compound & space group & case & functional & remark & result \\
\hline
Lu$_{4}$SSe$_{3}$ & Pm-3m, no. 221 & neutral missing lutetium atom (next to 6 Se), supercell size: 32 atoms & HSE06 & - & density of states within about 0.4 eV of the Fermi level 0.377 states/eV per atom \\
W2MoVO8 & Cmm2 & - & PBEsol & - & density of states within about 0.4 eV of the Fermi level 0.403 states/eV per atom \\
Al$_{3}$Pt$_{2}$ & P-3m1, no. 164 & - & PBEsol & - & density of states within about 0.4 eV of the Fermi level 0.189 states/eV per atom \\
Au$_{5}$Cr$_{3}$ & Cmmm, no. 65 & copper-for-chromium substitution (8-fold site), doped with 16.7% copper & r²SCAN+rVV10 & not the ground state & density of states within about 0.4 eV of the Fermi level 0.491 states/eV per atom; spin polarisation near the Fermi level 34.96 %; net spin moment of the cell 21.54 μB; largest spin moment on one atom 3.948 μB \\
Al$_{6}$MnTa$_{6}$ & R-3m, no. 166 & tungsten-for-tantalum substitution (14-fold site), on 1 of 24 sublattice sites & PBEsol & not the ground state & density of states within about 0.4 eV of the Fermi level 0.670 states/eV per atom; spin polarisation near the Fermi level -6.65 %; net spin moment of the cell 7.7 μB; largest spin moment on one atom 1.768 μB \\
AuNiSb$_{10}$Sn$_{8}$ & Cmmm, no. 65 & - & r2SCAN & - & density of states within about 0.4 eV of the Fermi level 0.520 states/eV per atom \\
GaRh$_{4}$Sc$_{3}$ & R-3m, no. 166 & neutral antisite gallium on the scandium sublattice (14-fold site), supercell size: 32 atoms & HSE06 & - & density of states within about 0.4 eV of the Fermi level 0.235 states/eV per atom \\
Al$_{3}$Ge$_{2}$PtY$_{3}$ & P-62m, no. 189 & neutral antisite germanium on the aluminum sublattice, supercell size: 27 atoms & PBEsol & - & density of states within about 0.4 eV of the Fermi level 0.406 states/eV per atom \\
Ba$_{4}$PdPtSr$_{6}$ & C2/m, no. 12 & - & WC & - & density of states within about 0.4 eV of the Fermi level 0.851 states/eV per atom; energy of mixing from Ba2Sr3Pd and Ba2Sr3Pt in the Immm structure -1.746 meV/atom \\
Co$_{2}$LaP & Cmmm, no. 65 & spins antiparallel between neighbouring (100) planes & PBEsol & - & density of states within about 0.4 eV of the Fermi level 0.822 states/eV per atom; largest spin moment on one atom 0.212 μB; energy relative to the ferromagnetic start -1.04 meV per Co atom \\
Rh$_{5}$RuY$_{6}$ & Cmmm, no. 65 & - & HSE06 & - & density of states within about 0.4 eV of the Fermi level 0.298 states/eV per atom \\
Au6Zn8Sn & R-3 & Co substituting for Zn (6-fold site), 1 in 16 & PBEsol & - & density of states within about 0.4 eV of the Fermi level 0.370 states/eV per atom; spin polarisation near the Fermi level -23.41 %; net spin moment of the cell 1.688 μB; largest spin moment on one atom 1.750 μB \\
RuO2 & Pa-3 & Ni substituting for Ru, 1 in 16 & AM05 & - & density of states within about 0.4 eV of the Fermi level 0.538 states/eV per atom \\
Te$_{4}$TiZr & P2/m, no. 10 & - & rVV10 & - & density of states within about 0.4 eV of the Fermi level 0.484 states/eV per atom \\
Ti4Co7Ge6 & Im-3m & Mo substituting for Ti, 1 in 8 & r2SCAN & doubtful: the cells may be in different spin or electronic states, so their differences needn't come from the stated change & density of states within about 0.4 eV of the Fermi level 0.572 states/eV per atom; spin polarisation near the Fermi level 17.77 %; net spin moment of the cell 15.72 μB; largest spin moment on one atom 1.258 μB \\
BaCoGa6 & P4/mmm & Zn substituting for Ga (next to 5 Ga), 8.33% Zn & vdW-DF-cx & - & density of states within about 0.4 eV of the Fermi level 0.526 states/eV per atom \\
Au$_{3}$Yb$_{7}$ & P6$_{3}$mc, no. 186 & - & PBEsol & - & density of states within about 0.4 eV of the Fermi level 6.552 states/eV per atom \\
Co$_{2}$SiZn & Cmmm, no. 65 & - & PBEsol & doubtful: it relaxed to a cell whose proportions differ from the given one's by over 8% & density of states within about 0.4 eV of the Fermi level 0.513 states/eV per atom; shear modulus (Hill average) 92.06 GPa; Young's modulus (Hill average) 240.4 GPa; elastic constant C11 342.0 GPa; elastic constant C12 128.1 GPa; elastic constant C13 179.4 GPa \\
Ga$_{6}$LaSc & P4/mmm, no. 123 & - & r²SCAN+rVV10 & - & density of states within about 0.4 eV of the Fermi level 0.410 states/eV per atom \\
FeNi$_{2}$Ta & P4/mmm, no. 123 & - & OFR2 & - & density of states within about 0.4 eV of the Fermi level 0.619 states/eV per atom; spin polarisation near the Fermi level -63.39 %; largest spin moment on one atom 1.026 μB \\
Al$_{3}$FeTi$_{2}$ & P6$_{3}$/mmc, no. 194 & manganese-for-iron substitution, doped with 16.7% manganese & PBEsol & - & density of states within about 0.4 eV of the Fermi level 0.993 states/eV per atom \\
Ge$_{2}$Pt$_{2}$Y & I4/mmm, no. 139 & - & HSE06 & - & density of states within about 0.4 eV of the Fermi level 0.414 states/eV per atom \\
CdIn$_{2}$Mg$_{2}$Zn & P-4m2, no. 115 & - & HSE06 & - & density of states within about 0.4 eV of the Fermi level 0.312 states/eV per atom; highest zone-centre vibration of the computed cell 211.8 cm⁻¹ \\
Mg4TeSeS10 & P-1 & at 3 GPa & N12-SX & - & density of states within about 0.4 eV of the Fermi level 0.126 states/eV per atom \\